DFT results

## hcp silver in P6₃/mmc, no. 194
PBE results
cell volume (2 atoms): 35.78 Å³

## Pb₂TiZrO₆ in Fm3̄m, no. 225
PBE results
unit cell volume (40 atoms): 540.7 Å³
volume per atom: 13.52 Å³

## Na4BaAs2 in R-3m
PBEsol results
conventional cell volume (hexagonal axes, Z = 3): 555.5 Å³

## HfV6Rh in P4mm
r2SCAN results
unit cell volume (Z = 2): 232.8 Å³

## rock-salt rubidium hydride in Fm3̄m, no. 225
SevenNet-0 (machine-learned potential) results
unit cell volume: 225.6 Å³
number of formula units Z: 4

## BaAu2Sb2 in P21/m
r2SCAN+rVV10 results
unit cell volume (Z = 2): 262.7 Å³
volume per atom: 26.27 Å³

## LiNbO3-type MgTiO3 in R3c
PET-OMat-S (machine-learned potential) results
conventional cell volume (hexagonal axes, Z = 6): 315.7 Å³

## NaNbS₂ in P6₃/mmc, no. 194
r2SCAN results
volume of the conventional unit cell: 142.4 Å³
number of atoms in the cell: 8
volume per atom: 17.80 Å³

## HfNF in R-3m
optB88-vdW results
cell volume (hexagonal axes): 207.7 Å³
number of atoms in the cell: 18

## Nb₂WMo in Cmm2, no. 35
r2SCAN results
unit cell volume (8 atoms): 134.1 Å³

## SrBr2 in P42/mnm
PBEsol results
volume of the conventional unit cell: 229.0 Å³
number of formula units Z: 2
volume per atom: 38.16 Å³

## Sr₈Al₇ in P2₁3, no. 198
r2SCAN results
unit cell volume (60 atoms): 2077 Å³